First-principles data

Within r²SCAN, barium nickel carbide (Ba2NiC2) (space group P-3m1) is found to have a cell volume of 114.0 Å³ and a number of atoms in the cell of 5. intermetallic CeNiCd (space group P-62m) was studied in r²SCAN, where its cell volume (Z = 3) equals 183.1 Å³. lithium palladium oxide (Li2PdO2) (space group Immm) was studied in CHGNet 0.3.0 (machine-learned potential), where its cell volume equals 107.8 Å³ and its number of atoms in the cell equals 10. Within r²SCAN+rVV10, YPSe3S (space group P-1) is found to have a cell volume of 319.4 Å³ and a number of atoms in the cell of 12. LaIr (space group I41md) was studied in r²SCAN, where its cell volume equals 202.5 Å³ and its number of atoms in the cell equals 8. CoCuAl4 (space group C2/m) was studied in r²SCAN, where its cell volume (Z = 2) equals 159.6 Å³. Within rev-vdW-DF2, LaFBr2 (space group P63/mmc) is found to have a cell volume of 214.3 Å³ and a number of formula units Z of 2. intermetallic RhPdZnBi (space group Cmcm) was studied in GGA-PBEsol, where its cell volume (16 atoms) equals 268.2 Å³.